DFT results

A15 Mo3Al (Pm-3n); HSE06; cell volume (8 atoms): 118.4 Å³; volume per atom: 14.80 Å³
Ba2TiSnO6 (Amm2, orthorhombic); PET-OMat-S (machine-learned potential); cell volume: 283.9 Å³; number of atoms in the cell: 20
K2Ag2TiS4 (C222, orthorhombic); LDA; unit cell volume: 413.2 Å³; number of formula units Z: 2; volume per atom: 22.96 Å³
Cs2HfTe3 (Cmcm); r2SCAN; unit cell volume: 1094 Å³; number of formula units Z: 4